| Compound | Symmetry | Method | Result |
|---|---|---|---|
| KLiTe₃Ti | P2₁/m, no. 11 | r2SCAN+rVV10 | electric field gradient (EFG) Vzz at potassium nuclei -0.61 ×10²¹ V/m²; K-site field-gradient asymmetry parameter 0.10; magnitude of CQ(K) 0.890 MHz; highest nuclear quadrupole resonance frequency of potassium 0.446 MHz; electric field gradient (EFG) Vzz at lithium nuclei -0.03 ×10²¹ V/m²; Li-site field-gradient asymmetry parameter 0.01 |
| GeIrLaP | P4/nmm, no. 129 | r2SCAN | electric field gradient (EFG) Vzz at lanthanum nuclei 4.91 ×10²¹ V/m²; La-site field-gradient asymmetry parameter 0.00; magnitude of CQ(La) 24.5 MHz; highest nuclear quadrupole resonance frequency of lanthanum 5.24 MHz; electric field gradient (EFG) Vzz at germanium nuclei 2.23 ×10²¹ V/m²; Ge-site field-gradient asymmetry parameter 0.00 |
| CoCuSn₄Sr₂ | Amm2, no. 38 | r2SCAN | electric field gradient (EFG) Vzz at cobalt nuclei 2.23 ×10²¹ V/m²; Co-site field-gradient asymmetry parameter 0.36; magnitude of CQ(Co) 22.7 MHz; highest nuclear quadrupole resonance frequency of cobalt 4.80 MHz; electric field gradient (EFG) Vzz at copper nuclei -1.97 ×10²¹ V/m²; Cu-site field-gradient asymmetry parameter 0.31 |
| Ba3YMnS6 | R-3c | r2SCAN+rVV10 | electric field gradient (EFG) Vzz at barium nuclei 5.89 ×10²¹ V/m²; Ba-site field-gradient asymmetry parameter 0.88; magnitude of CQ(Ba) 33.6 MHz; highest nuclear quadrupole resonance frequency of barium 18.8 MHz; electric field gradient (EFG) Vzz at yttrium nuclei -8.59 ×10²¹ V/m²; Y-site field-gradient asymmetry parameter 0.00 |
| BH₄Li | Ama2, no. 40 | r2SCAN | electric field gradient (EFG) Vzz at lithium nuclei -0.027 ×10²¹ V/m²; Li-site field-gradient asymmetry parameter 0.05; magnitude of CQ(Li) 0.026 MHz; highest nuclear quadrupole resonance frequency of lithium 0.013 MHz; electric field gradient (EFG) Vzz at boron nuclei 0.20 ×10²¹ V/m²; B-site field-gradient asymmetry parameter 0.94 |
| FeGeV₂ | P2₁/m, no. 11 | r2SCAN | electric field gradient (EFG) Vzz at iron nuclei -2.74 ×10²¹ V/m²; Fe-site field-gradient asymmetry parameter 0.91; electric field gradient (EFG) Vzz at germanium nuclei 4.08 ×10²¹ V/m²; Ge-site field-gradient asymmetry parameter 0.55; magnitude of CQ(Ge) 19.3 MHz; highest nuclear quadrupole resonance frequency of germanium 3.14 MHz |
| RuSc₃Zn₂ | P4/mmm, no. 123 | r2SCAN | electric field gradient (EFG) Vzz at ruthenium nuclei 4.84 ×10²¹ V/m²; Ru-site field-gradient asymmetry parameter 0.00; magnitude of CQ(Ru) 53.8 MHz; highest nuclear quadrupole resonance frequency of ruthenium 16.1 MHz; electric field gradient (EFG) Vzz at zinc nuclei -0.50 ×10²¹ V/m²; Zn-site field-gradient asymmetry parameter 0.00 |
| Fe₆Mn₆Sc | Immm, no. 71 | r2SCAN | electric field gradient (EFG) Vzz at scandium nuclei 0.55 ×10²¹ V/m²; Sc-site field-gradient asymmetry parameter 0.91; magnitude of CQ(Sc) 2.91 MHz; highest nuclear quadrupole resonance frequency of scandium 0.569 MHz |